{"compound": "amorphous SiBGeOx (Si:B:Ge = 66:19:15)", "method": "r²SCAN+rVV10", "remark": "a learned potential made the glass; the cells have voids", "vibrational entropy (300 K) [k_B per atom]": 1.80, "zero point energy EZP [meV per atom]": 105}
{"compound": "amorphous Co–B–C (74 at.% Co, 19 at.% B and 7 at.% C)", "method": "DFT (r2SCAN)", "remark": "a learned potential made the glass", "vibrational entropy (300 K) [k_B per atom]": 2.84, "zero point energy EZP [meV per atom]": 53.0}
{"compound": "amorphous Si88Al12 oxynitride with 37% N", "method": "r²SCAN+rVV10", "remark": "a learned potential made the glass", "vibrational entropy (300 K) [k_B per atom]": 1.44, "zero point energy EZP [meV per atom]": 106}
{"compound": "amorphous Co68Nb18Hf14", "method": "DFT (r2SCAN)", "remark": "a learned potential made the glass; some cells are partly ordered", "vibrational entropy (300 K) [k_B per atom]": 4.01, "zero point energy EZP [meV per atom]": 31.6}
{"compound": "amorphous Sb50Se25Te25", "method": "r²SCAN+rVV10", "remark": "a learned potential made the glass", "vibrational entropy (300 K) [k_B per atom]": 5.80, "zero point energy EZP [meV per atom]": 18.8}
{"compound": "amorphous Ge–As–Sb–Se (6 at.% Ge, 6 at.% As, 13 at.% Sb and 75 at.% Se)", "method": "r²SCAN+rVV10", "remark": "a learned potential made the glass", "vibrational entropy (300 K) [k_B per atom]": 5.26, "zero point energy EZP [meV per atom]": 24.4}
{"compound": "amorphous Fe69B18Al8Hf5", "method": "DFT (r2SCAN)", "remark": "a learned potential made the glass", "vibrational entropy (300 K) [k_B per atom]": 3.02, "zero point energy EZP [meV per atom]": 48.7}
{"compound": "amorphous W–Ta–B (45 at.% W, 23 at.% Ta and 32 at.% B)", "method": "DFT (r2SCAN)", "remark": "a learned potential made the glass", "vibrational entropy (300 K) [k_B per atom]": 3.34, "zero point energy EZP [meV per atom]": 50.4}